Calculated properties

We ran MACE-MPA-0+D3(BJ) (machine-learned potential) on vacancy-ordered double perovskite rubidium hexabromotellurate and found that its volume is 35.2 Å³/atom.
When AsSeBr (P2_1/m) is calculated with vdW-DF-cx, the formation energy is -0.28 eV/atom.